{"formula": "Mg3Ga4Al7", "sg": "C2/m", "xc": "r²SCAN", "volume of the conventional unit cell (Z = 2) [Å³]": 509.0}
{"formula": "bismuth sulfochloride", "sg": "Pmmn", "xc": "HSE06+D3", "unit cell volume [Å³]": 159.8, "number of atoms in the cell": 6}
{"formula": "L10 PtFe", "xc": "MACE-MPA-0 (machine-learned potential)", "remark": "not the ground state", "conventional cell volume (Z = 1) [Å³]": 28.16}
{"formula": "cubic perovskite barium titanate", "xc": "PET-MAD-S 1.6 (machine-learned potential)", "unit cell volume (5 atoms) [Å³]": 63.69, "volume per atom [Å³]": 12.74}
{"formula": "Ge7Si3", "sg": "Imm2", "xc": "GGA-PBEsol", "volume of the conventional unit cell [Å³]": 437.2, "number of formula units Z": 2}
{"formula": "B7N4P3", "sg": "R3m", "xc": "PET-MAD-S 1.6 (machine-learned potential)", "volume of the unit cell (hexagonal axes) [Å³]": 349.0, "number of formula units Z": 3}
{"formula": "NaSr4Ge3", "sg": "I4/mcm", "xc": "r²SCAN", "cell volume V (Z = 4) [Å³]": 1023}
{"formula": "beta-gallium(II) sulfide", "sg": "P63/mmc", "xc": "PBE+D3(BJ)", "unit cell volume [Å³]": 172.5, "number of atoms in the cell": 8}
{"formula": "TiNbN", "sg": "P4/mmm", "xc": "GGA-PBEsol", "conventional cell volume (9 atoms) [Å³]": 110.1}
{"formula": "chalcopyrite LiGaTe2", "sg": "I-42d", "xc": "GGA-PBEsol", "cell volume (Z = 4) [Å³]": 471.2}
{"formula": "La4Pt4BiSb3", "sg": "P-43m", "xc": "MACE-MPA-0+D3(BJ) (machine-learned potential)", "cell volume [Å³]": 310.6, "number of formula units Z": 1}
{"formula": "2H-tungsten diselenide", "xc": "GFN1-xTB (tight binding)", "unit cell volume (6 atoms) [Å³]": 113.1}